First-principles data

[r2SCAN] Mg4Zn2CoNiF16 (space group P-1): mean distance from Ni to its 6 nearest neighbours = 2.010 Å